Task: estimate the r2SCAN+rVV10 result for strontium tin sulfide (SrSn<sub>3</sub>S<sub>4</sub>) [Pm, No. 6].
Answer: calculated minimum direct energy gap 0.93 eV and calculated E<sub>g</sub> (with SOC) 0.82 eV

Q: What does HSE06 hybrid DFT give for potassium cerium copper sulfide (KCe<sub>2</sub>CuS<sub>5</sub>) [I4/mcm, No. 140]?
A: The calculated minimum direct energy gap is 0.97 eV, the calculated E<sub>g</sub> (with SOC) is 0.79 eV and the calculated direct band gap with SOC is 0.82 eV.